r2SCAN+rVV10 gives lead cadmium telluride (PbCdTe2) (space group P3m1) (remark: without LO-TO splitting) a highest-frequency Γ mode without LO–TO splitting of 168 cm-1. HISS predicts that a (110)-oriented surface of La4As2TeS (space group Imma) (15.3 Å slab) has a calculated band gap of 0.00 eV. DFT-r2SCAN gives WMoCr (space group I4mm) a first-neighbor distance r(Mo–Cr) of 2.64 angstrom and a first-neighbor distance r(W–Cr) of 2.64 angstrom. r2SCAN+rVV10 predicts that zinc beryllium telluride (ZnBeTe2) (space group R3m) has an E_above_hull of 28 meV per atom, an E_coh per atom of 3.11 eV atom⁻¹, a ρ_calc of 5.42 g/cm^3 and a formation energy with SOC of -0.460 eV atom⁻¹.